DFT results

| Formula | Space group | Case | Functional | Result |
|---|---|---|---|---|
| Ti$_{2}$SiP | P6$_{3}$/mmc, no. 194 | - | r²SCAN | formation energy -0.90 eV per atom |
| B$_{2}$NP | P$\bar{4}$m2, no. 115 | +0.5% uniaxial strain parallel to [001] | GGA-PBEsol | transverse speed of sound in a polycrystal 8.166 km/s; elastic Debye temperature 1301 K |